Computed values

orthorhombic C$_2$H$_2$O$_4$Pb (lead formate) [P2$_1$2$_1$2$_1$, No. 19] by r²SCAN+rVV10 and r²SCAN → Froehlich coupling parameter of the electron polaron 11.9, dimensionless Fröhlich hole–phonon coupling constant 5.91, mean energy of the longitudinal polar phonons 36 meV
tetragonal InAl$_3$P$_2$Sb$_2$ [P$\bar{4}$m2, No. 115] by PBEsol → hole effective mass (harmonic mean over directions) 0.201 m₀, Voigt–Reuss–Hill shear modulus 32.76 GPa, Hill-averaged Young's modulus 83.86 GPa, elastic stiffness constant C$_{11}$ 114.8 GPa, elastic stiffness constant C$_{12}$ 28.04 GPa